Simulation summary

* TiMo3S5Te3 (space group P3m1): rev-vdW-DF2 net moment per formula unit 0.36 μB
* Si2B6As (space group Ccce): r2SCAN+rVV10 magnetic moment per formula unit 0.00 μB
* tantalum vanadium carbide (Ta2VC2) (space group #166): r2SCAN+rVV10 magnetic moment per formula unit 0.00 μB
* erbium manganese silicide (ErMnSi) (space group #62): r2SCAN (remark: 4f moments left out) total spin moment per formula unit 0.00 μB
* RaAg2GeO4 (space group #23): r2SCAN total magnetic moment per formula unit 0.00 μB
* β-sodium azide: HSE06 net magnetic moment 0.00 μB per formula unit
* lithium cyanate (space group #160): rev-vdW-DF2 total magnetic moment per formula unit 0.00 μB
* La5Sb4P (space group #87): r2SCAN+rVV10 total magnetic moment per formula unit 0.00 μB
* 1T-VSeS (space group P3m1): r2SCAN+rVV10 (remark: the magnetic order is undecided) total magnetic moment 1.04 μB per formula unit
* silver indium telluride (AgInTe) (space group #129): r2SCAN magnetic moment per formula unit 0.00 μB
* silver cadmium gallium telluride (AgCdGaTe3) (space group #9): r2SCAN total magnetic moment per formula unit 0.00 μB
* NaNb6Ge6Sb6 (space group I4/mmm): r2SCAN+rVV10 total spin moment per formula unit 0.00 μB
* thorium tin carbide (Th2SnC2) (space group #15): r2SCAN total magnetic moment 0.00 μB/formula unit
* NbOF (space group #123): r2SCAN (remark: the magnetic order is undecided) total magnetic moment 0.38 μB/formula unit
* barium strontium vanadium oxide (BaSr3V2O8) (space group #38): PBEsol (remark: another spin order may be lower) magnetic moment 1.59 μB/formula unit
* intermetallic Mg2Ni3Sn (space group #194): r2SCAN magnetic moment 0.00 μB per formula unit
* Li2NiFe2O5 (space group C2/m): r2SCAN+U magnetic moment 10.0 μB/formula unit
* zinc cobalt oxide (ZnCoO2) (space group #47): HSE06 magnetic moment 0.00 μB/formula unit
* LaTiGe (space group I4/mmm): r2SCAN+rVV10 net moment 2.02 μB/formula unit
* inverse perovskite Sr3GeO (space group #62): r2SCAN total spin moment 0.00 μB per formula unit
* barium silver vanadium sulfide (BaAg2VS4) (space group #23): HSE12 total magnetic moment 1.00 μB per formula unit
* hafnium vanadium sulfide (Hf3VS8) (space group #166): r2SCAN+D3(BJ) (remark: doubtful; another spin order may be lower) magnetic moment per formula unit 1.00 μB
* neodymium lead antimonide (NdPbSb3) (space group #39): r2SCAN+rVV10 (remark: 4f moments left out) magnetic moment per formula unit 0.00 μB
* intermetallic IrCo4NiGa2 (space group #166): r2SCAN (remark: another spin order may be lower) net moment per formula unit 7.91 μB